Computed values

Zr<sub>2</sub>FeH<sub>5</sub> (zirconium iron hydride) (P4/ncc, No. 130) | r2SCAN | mean Bader charge (Zr) 1.68 e | mean Bader charge (Fe) -0.01 e | mean Bader charge (H) -0.67 e
Sn3GeO8 (Immm), Dy on Sn's site, site 2a at 0 0 0, in the growth that favours it most | r2SCAN with HSE06 band edges (remark: further charges may be stable) | formation energy with Fermi level at valence band top (charge +1) 3.66 eV | formation energy with Fermi level at valence band top (charge 0) 3.12 eV | formation energy with Fermi level at valence band top (charge -1) 4.05 eV
Na<sub>2</sub>PuSe<sub>2</sub>S (C2/m, No. 12) | r2SCAN shifted to the HSE06 gap | calculated onset above band gap 0.22 eV | onset of direct absorption at 10 per μm 1.78 eV | direct absorption at 589 nm 20 per μm | efficiency of an ideal solar cell 0.5 μm thick by direct absorption 26.3 %
Cu<sub>2</sub>Au<sub>4</sub>AlSn intermetallic (R-3m, No. 166) | r2SCAN | interband ε2 (3 eV) 11 | interband ε2 (5 eV) 4.8